Computed values

NbC in P-6m2 by optB88-vdW => unit cell volume (Z = 1) 23.61 Å³, volume per atom 11.81 Å³
La2CoTiO6 in P2_1/c by r²SCAN+U => unit cell volume (20 atoms) 247.4 Å³, volume per atom 12.37 Å³
CrMnRh6 in P4/mmm by GGA-PBEsol => unit cell volume 104.7 Å³, number of formula units Z 1
CsTlPb2F6 in Fm-3m by GGA-PBE => unit cell volume 930.4 Å³, number of formula units Z 4, volume per atom 23.26 Å³
Nb4VRu in P4/mmm by r²SCAN => unit cell volume (Z = 1) 98.84 Å³
RbMgSbI6 in P312 by HSE06 => unit cell volume 421.9 Å³, number of formula units Z 1
NbW3S8 in R-3m by GFN1-xTB (tight binding) => unit cell volume (hexagonal axes, 36 atoms) 590.6 Å³
C16H28Cl2F6P2Pd in P-1 by r²SCAN+rVV10 => unit cell volume (Z = 1) 539.6 Å³, volume per atom 9.810 Å³
K2H2SSe in P-1 by GGA-PBEsol => unit cell volume 282.8 Å³, number of atoms in the cell 12
K4Ta3NbO12 in Im-3m by SevenNet-0 (machine-learned potential) => unit cell volume 526.3 Å³, number of formula units Z 2
Mn2CoAl in F-43m by MACE-MPA-0 (machine-learned potential) => unit cell volume (Z = 4) 187.3 Å³, volume per atom 11.71 Å³
Pb4SSe3 in P4/mmm by r²SCAN => unit cell volume 229.6 Å³, number of atoms in the cell 8
Cs4Sr4P2BiAs in I4mm by r²SCAN => unit cell volume 1022 Å³, number of formula units Z 2
Ta7Nb in Pmmm by GGA-PBEsol => unit cell volume 141.3 Å³, number of formula units Z 1
LiScSe2 in P4_2/mmc by r²SCAN+D4 => unit cell volume (16 atoms) 327.0 Å³
H8AsPF2 in Cm by PBE+D3(BJ) => unit cell volume 1155 Å³, number of formula units Z 4
La3Ru2Pd2Ge4 in Immm by r²SCAN => unit cell volume (Z = 2) 463.1 Å³
rocksalt GeC in Fm-3m by GFN1-xTB (tight binding) => unit cell volume 84.88 Å³, number of formula units Z 4
HfTiSi4 in F222 by PET-OMat-S (machine-learned potential) => unit cell volume (24 atoms) 366.4 Å³
Ho2CdS4 spinel by r²SCAN+rVV10 => unit cell volume (Z = 8) 1385 Å³
Mg6FeO8 in Fm-3m by r²SCAN+U => unit cell volume 582.0 Å³, number of atoms in the cell 60
bayerite Al(OH)3 in P21/c by r²SCAN+rVV10 => unit cell volume (Z = 4) 199.6 Å³
Ca4Zr3O10 in I4/mmm by GGA-PBEsol => unit cell volume 473.0 Å³, number of formula units Z 2
Ti5Co6Ni in Immm by r²SCAN => unit cell volume (Z = 2) 307.2 Å³, volume per atom 12.80 Å³